tetragonal GdZr6WO16 (No. 97)
functional: HSEsol
volume: 11.0 Å³ per atom

tetragonal Sr2Pt3CuSn4 (No. 115)
functional: r²SCAN
DOS at EF with SOC: 0.42 per eV per atom

Si2Se (Cmcm)
functional: r²SCAN+rVV10
calculated Eg: 0.00 eV

Gd2Te3 (Pnma)
functional: r²SCAN+rVV10
shear modulus G: 30.0 GPa
Young's modulus E: 76.3 GPa
Poisson's ratio σ: 0.27
mass density: 7.53 g/cc
bulk modulus (K): 55.5 GPa
universal elastic anisotropy index: 0.18
expt.: density = 7.7 g/cm³ (orthorhombic, 298 K)

CoHf6Cl15 (Im-3m)
functional: r²SCAN
E_hull: 0.0 meV per atom
cohesive energy per atom: 4.78 eV/atom
mass density: 5.25 g/cc
formation enthalpy with spin-orbit coupling: -1.939 eV/atom

monoclinic Y4GeAs2S (No. 10)
functional: r²SCAN
C46: 15.6 GPa

tetragonal TaMoO4 (No. 109)
functional: r²SCAN+U
Curie temperature TC: 52 K
mean-field critical temperature: 89 K
Weiss temperature: 89 K
total magnon bandwidth W_mag: 101 meV
spin wave stiffness D: 79 meV Å²
micromagnetic exchange constant: 0.45 pJ/m

trigonal Th2PaS3 (No. 164)
functional: r²SCAN
formation energy: -1.93 eV/atom

triclinic C10H18AgN3O6 (No. 2)
functional: r²SCAN+rVV10
C24: 2.6 GPa
C25: 3.5 GPa
C26: 2.5 GPa
C34: 1.4 GPa
C35: -0.7 GPa
C36: 0.5 GPa

4H-carborundum, beryllium-hydrogen pair (Be_Si–H_i)
functional: HSE06
acceptor ionization energy (0/1−): 0.23 eV
acceptor level (0/1−) below Ec: 2.91 eV

monoclinic AgCdInS3 (No. 8), substitutional manganese impurity at the indium site (Mn_In)
functional: r²SCAN+rVV10 with HSE06 band edges
E_ZPL (electron capture, initial charge 0): 0.86 eV

tetragonal Ru2CoNi2Al5(110) surface (No. 99), 8.3 Å film
functional: r²SCAN
surface energy σ: 2.14 J/m^2

trigonal ZnS (zinc monosulfide) (No. 156), substitutional fluorine impurity at the sulfur site (F_S), site 1a at 0 0 0.34, in the growth that favours it most
functional: r²SCAN with HSE06 band edges
E_form (EF at midgap): 0.98 eV

Cd4HgTe5 (I-4m2), (100) surface, 9.2 Å film
functional: Stillinger-Weber (force field)
surface energy σ: 0.56 J/m^2

triclinic AgS2O7 (silver(II) pyrosulfate) (No. 2)
functional: r²SCAN
E_hull: 0.0 meV per atom
cohesive energy per atom: 3.94 eV/atom
mass density: 3.09 g/cc

1T-NbSe2 (P-3m1)
functional: optB88-vdW
density of states within about 0.2 eV of the Fermi energy: 0.640 states/eV per atom
⟨vF⟩: 4.307 10⁵ m/s

tetragonal NiAlS2 (No. 122), substitutional platinum impurity at the nickel site (Pt_Ni), 10% Pt
functional: r²SCAN
remark: doubtful: the cells may differ in a second way, such as a distortion that only some of them made, so their differences needn't come from the stated change
density of states within about 0.4 eV of the Fermi energy: 0.317 states/eV per atom
spin polarization around the Fermi energy: -87.99 %
largest atomic spin magnetic moment: 0.968 μ_B

tetragonal MgLi2GeSe4 (No. 121)
functional: r²SCAN
volume: 24.0 Å³ per atom

tetragonal Mn4N3(001) surface (No. 123)
functional: r²SCAN
surface energy σ: 0.97 J/m^2

monoclinic Cs3Pm2TmTe6 (No. 12)
functional: r²SCAN+rVV10
remark: 4f levels left out
E_hull: 3 meV per atom
mass density: 5.66 g/cc
formation enthalpy with spin-orbit coupling: -1.651 eV/atom

Ca2ThTe2S2 (Cmmm)
functional: r²SCAN
total (electronic + ionic) dielectric constant: 14.4

tetragonal MoSi2(001)/hexagonal InGaO3(10-12) interface
functional: r²SCAN+rVV10
d_min (film–substrate): 1.63 angstrom
interface dipole: -1.18 eV

monoclinic K2AgIn3Se6 (No. 15)
functional: r²SCAN+rVV10
formation energy: -0.91 eV/atom

amorphous Co58Hf19Nb17Ge6
functional: r²SCAN
remark: a learned potential made the glass
ρ: 10.420 g/cc
CN_avg: 12.335
average bond length: 2.715 angstrom
per-atom formation energy: -0.080 eV/atom